Simulation summary

crystal; symmetry; functional; result
ZrPt8; I4/mmm; DFT-PBEsol; "volume of the unit cell (18 atoms) 277.8 Å³; volume per atom 15.43 Å³"
ordered Zr0.5Ti0.5O2; C2/m; SevenNet-l3i5+D3(BJ) (machine-learned potential); "unit cell volume 317.5 Å³; number of atoms in the cell 24; volume per atom 13.23 Å³"
In4GaAl3P8; P-4m2; BLYP; unit cell volume (16 atoms) 393.1 Å³
zinc selenate (ZnSeO4); Cmcm; DFT-r2SCAN; "conventional cell volume 291.4 Å³; number of formula units Z 4"
La2Co3AgSi4; C222; SevenNet-0 (machine-learned potential); "unit-cell volume 341.2 Å³; number of atoms in the cell 20"
B1 yttrium nitride; -; vdW-DF3-opt2; "cell volume 116.1 Å³; number of formula units Z 4"
CsAuSb; Cmcm; DFT-r2SCAN; unit cell volume (Z = 8) 945.1 Å³
CuMoO4; C2/c; r2SCAN+U; unit cell volume (24 atoms) 395.3 Å³